crystal, symmetry, method, result
ordered Sn0.125Ge0.875, "R3, No. 146", PET-OMat-S (machine-learned potential), unit cell volume (hexagonal axes) 551.2 Å³; number of atoms in the cell 24
W2S3Te, "Pm, No. 6", r²SCAN+D3(BJ), unit cell volume 120.3 Å³; number of formula units Z 1
Ni2Cu5Sn6Bi2, P-3m1, r2SCAN meta-GGA, unit cell volume (Z = 1) 292.2 Å³; volume per atom 19.48 Å³
Cu-Cd-In compound CuCdIn, "Fmmm, No. 69", r2SCAN meta-GGA, unit cell volume (24 atoms) 451.7 Å³; volume per atom 18.82 Å³
Cs2KLi3Se3O12, "Imm2, No. 44", r2SCAN meta-GGA, unit cell volume 797.4 Å³; number of formula units Z 2; volume per atom 18.99 Å³
Sr3GeO, Imma, DFT (PBEsol), unit cell volume (20 atoms) 503.2 Å³; volume per atom 25.16 Å³
Sr4P2ClBr, P2/m, PET-OMAD-S+D3(BJ) (machine-learned potential), unit cell volume 226.8 Å³; number of formula units Z 1
BaBiO3, R3, MACE-MPA-0 (machine-learned potential), unit cell volume (hexagonal axes) 566.9 Å³; number of atoms in the cell 30